Simulation summary

r²SCAN predicts that alpha-strontium monoaluminate has a conventional cell volume of 383.3 Å³, a number of formula units Z of 4 and a volume per atom of 13.69 Å³.

PET-OMat-S (machine-learned potential) predicts that tetragonal scandium orthotantalate (ScTaO4) [P-4m2] has a conventional cell volume of 64.92 Å³ and a number of atoms in the cell of 6.

PBEsol predicts that YWN3 [R3c] has a cell volume V (hexagonal axes) of 359.6 Å³ and a number of atoms in the cell of 30.

PET-OMat-S (machine-learned potential) predicts that cubic Cs2TlFeF6 [Fm-3m] has a volume of the conventional unit cell (Z = 4) of 824.2 Å³ and a volume per atom of 20.60 Å³.

PBEsol gives triclinic ordered SrTe0.75Se1.25 [P1] a cell volume (12 atoms) of 368.2 Å³.

r²SCAN gives monoclinic RhPtAl2 [P21] a unit cell volume of 113.1 Å³ and a number of atoms in the cell of 8.

HSE06 gives orthorhombic CsBeBr3 [Cmc21] a cell volume V (Z = 4) of 727.0 Å³ and a volume per atom of 36.35 Å³.

r²SCAN gives CaZrV2O8 [I-4m2] a cell volume of 301.9 Å³, a number of atoms in the cell of 24 and a volume per atom of 12.58 Å³.

PBEsol predicts that monoclinic Nb3CN2 [C2/m] has a unit cell volume (Z = 4) of 257.0 Å³.

PBEsol+D3(BJ) gives rhombohedral Mg3ZnSn2O8 [R-3m] a cell volume (hexagonal axes) of 468.7 Å³ and a number of atoms in the cell of 42.

PBEsol predicts that orthorhombic Ta5WNb6 [Immm] has a unit cell volume of 417.4 Å³ and a number of formula units Z of 2.

MACE-MPA-0+D3(BJ) (machine-learned potential) predicts that monoclinic Ga3Al2AsSb4 [Cm] has a volume of the conventional unit cell of 550.0 Å³, a number of atoms in the cell of 20 and a volume per atom of 27.50 Å³.

N12 gives tetragonal Ga3AsBi2 [P4/mmm] a cell volume of 132.4 Å³ and a number of atoms in the cell of 6.

PET-OMat-S (machine-learned potential) gives triclinic LiOsCl6 [P-1] a conventional cell volume (Z = 1) of 194.6 Å³.

WC gives antifluorite dilithium telluride [Fm-3m] a cell volume V of 276.4 Å³ and a number of formula units Z of 4.

LDA gives tetragonal Rh2ZnAl [P4/mmm] a unit-cell volume (4 atoms) of 51.18 Å³.

PBEsol gives rhombohedral ordered In0.5Ga0.5Te [R-3m] a unit cell volume (hexagonal axes) of 321.4 Å³ and a number of atoms in the cell of 12.

r²SCAN gives trigonal PbSn2Se3 [P-3m1] a cell volume (6 atoms) of 167.7 Å³.

r²SCAN gives tetragonal Ba2LaF8 [I4/mmm] a cell volume V (22 atoms) of 340.1 Å³.

OFR2 gives Y4AuZn [P4/mmm] a volume of the unit cell (6 atoms) of 155.9 Å³.

r²SCAN predicts that hexagonal PrRhSn [P-62m] has a unit cell volume (Z = 3) of 203.1 Å³ and a volume per atom of 22.57 Å³.

PET-OMat-S (machine-learned potential) predicts that Zn3SSeTe [P3m1] has a unit-cell volume (Z = 1) of 146.3 Å³.

rVV10 gives C8H8OSe2 [P-1] a cell volume V (38 atoms) of 410.9 Å³.

r²SCAN predicts that A15 triniobium aluminide has a cell volume (Z = 2) of 139.0 Å³.